Simulation summary

r2SCAN+rVV10 run on Mo(Se1−xTex)2 (x = 0.1365) in R3m, random solid solution finished: mean nearest-neighbor Mo–Se bond distance = 2.53 Å, mean nearest-neighbor Mo–Te bond distance = 2.70 Å
rVV10 run on PbBi2Po4 in R-3m, two-dimensional structure, number of layers: 2 finished: cleavage energy E_cl = 0.54 J m-2